Computed values

r²SCAN predicts that AgGaS2 in Pna21 has a largest component of the Pockels tensor of 3.31 pm/V, a maximum n³r of 52.0 pm/V and a max. EO figure of merit n³r/εr (εr parallel to the field) of 5.74 pm/V.
r2SCAN and r2SCAN+rVV10 predicts that IO2F in P2_12_12_1, #19 has a largest component of the Pockels tensor of 9.60 pm/V, a maximum n³r of 79.1 pm/V and a max. EO figure of merit n³r/εr (εr parallel to the field) of 7.03 pm/V.
r²SCAN predicts that ZnAlON in Pca2_1, #29 has a largest component of the Pockels tensor of 1.87 pm/V, a maximum n³r of 15.9 pm/V and a max. EO figure of merit n³r/εr (εr parallel to the field) of 1.58 pm/V.
r²SCAN predicts that Y3AlO6 in Cmc21 has a largest component of the Pockels tensor of 1.05 pm/V, a maximum n³r of 7.30 pm/V and a max. EO figure of merit n³r/εr (εr parallel to the field) of 0.56 pm/V.
r²SCAN predicts that ZnSnAsP in Cc, #9 has a largest component of the Pockels tensor of 3.80 pm/V, a maximum n³r of 161 pm/V and a max. EO figure of merit n³r/εr (εr parallel to the field) of 11.2 pm/V.
r2SCAN and r2SCAN+rVV10 gives NaGaCl4 in P2_12_12_1, #19 a largest component of the Pockels tensor of 0.40 pm/V, a maximum n³r of 1.77 pm/V and a max. EO figure of merit n³r/εr (εr parallel to the field) of 0.32 pm/V.
r²SCAN predicts that GeTa2O6 in Cc, #9 has a largest component of the Pockels tensor of 12.1 pm/V, a maximum n³r of 162 pm/V and a max. EO figure of merit n³r/εr (εr parallel to the field) of 3.91 pm/V.
r2SCAN and r2SCAN+rVV10 predicts that Ga2Te3 in Imm2 has a largest component of the Pockels tensor of 13.1 pm/V, a maximum n³r of 396 pm/V and a max. EO figure of merit n³r/εr (εr parallel to the field) of 31.3 pm/V.
r2SCAN and r2SCAN+rVV10 gives Ag2CdI4 in I-42m a largest component of the Pockels tensor of 6.00 pm/V, a maximum n³r of 57.4 pm/V and a max. EO figure of merit n³r/εr (εr parallel to the field) of 9.01 pm/V.
r²SCAN gives CuAu-ordered Ga2AsP a largest component of the Pockels tensor of 2.03 pm/V, a maximum n³r of 67.2 pm/V and a max. EO figure of merit n³r/εr (εr parallel to the field) of 5.44 pm/V.
r²SCAN gives CaBi2HfO6 in R3 a largest component of the Pockels tensor of 20.1 pm/V, a maximum n³r of 226 pm/V and a max. EO figure of merit n³r/εr (εr parallel to the field) of 7.63 pm/V.
r²SCAN gives BaGaF5 in P212121 a largest component of the Pockels tensor of 0.64 pm/V, a maximum n³r of 2.28 pm/V and a max. EO figure of merit n³r/εr (εr parallel to the field) of 0.25 pm/V.
r2SCAN and r2SCAN+rVV10 gives AlPSe2S2 in P222, #16 a largest component of the Pockels tensor of 0.64 pm/V, a maximum n³r of 5.40 pm/V and a max. EO figure of merit n³r/εr (εr parallel to the field) of 0.89 pm/V.
r²SCAN predicts that benitoite (BaTiSi3O9) has a largest component of the Pockels tensor of 2.07 pm/V, a maximum n³r of 11.2 pm/V and a max. EO figure of merit n³r/εr (εr parallel to the field) of 1.11 pm/V.
r2SCAN and r2SCAN+rVV10 gives BaLa2S4 in I-42d, #122 a largest component of the Pockels tensor of 1.17 pm/V, a maximum n³r of 19.5 pm/V and a max. EO figure of merit n³r/εr (εr parallel to the field) of 0.93 pm/V.
r²SCAN gives TiFeRuSi in F-43m, #216 a largest component of the Pockels tensor of 0.58 pm/V, a maximum n³r of 77.3 pm/V, a max. EO figure of merit n³r/εr (εr parallel to the field) of 1.50 pm/V and a refractive index n of 5.113.